- CsIrTe$_{2}$ (P6$_{3}$/mmc): B3LYP theoretical band-gap energy 1.88 eV
- Y$_{2}$H$_{4}$S (R$\bar{3}$m): r2SCAN meta-GGA E_above_hull 0.0 meV atom⁻¹, atomisation energy per atom 4.12 eV atom⁻¹, mass per unit volume 4.26 g/cm^3
- a-Al$_{2}$O$_{3}$-HfO$_{2}$-La$_{2}$O$_{3}$ (molar ratio 57.3:29.1:13.7): r2SCAN+rVV10 (remark: a learned potential made the glass) c$_{v}$ (harmonic, 500 K) 0.577 J g⁻¹ K⁻¹, c$_{v}$ (harmonic, 600 K) 0.603 J g⁻¹ K⁻¹
- VRhIrPt (Pmmm): r2SCAN meta-GGA unscreened Drude plasma energy 5.79 eV, unscreened plasma energy (minimum over polarisation directions) 5.70 eV, localized surface plasmon resonance quality factor −ε$_{1}$/ε$_{2}$ at 633 nm 0.02, opaque-surface solar absorptance α$_{sol}$ 32 %, VLT (10 nm film) 7 %, hyperbolic bandwidth 0.00 eV
- Pd$_{14}$GaSn (P4/mmm): r2SCAN meta-GGA resistivity–mean free path product along the worst axis 10.1 ×10⁻¹⁶ Ω m²
- AlSiP$_{3}$ (Pnma): r2SCAN meta-GGA C$_{44}$ 68.2 GPa, C$_{55}$ 71.4 GPa, C$_{66}$ 61.0 GPa
- NaLi3GeO4 (I41/a), at 300 K: r2SCAN meta-GGA size of cubic forces relative to harmonic forces in per cent for classical thermal motion 19, 4ph percentage of the scattering rate of heat-carrying modes 11, percentage contribution of tunneling to thermal conductivity 41
- Ho$_{2}$Au$_{2}$In (P4/mbm): r2SCAN meta-GGA C$_{11}$ 134 GPa, C$_{12}$ 76.3 GPa, C$_{13}$ 76.2 GPa, C$_{33}$ 118 GPa, C$_{44}$ 48.4 GPa, C$_{66}$ 42.5 GPa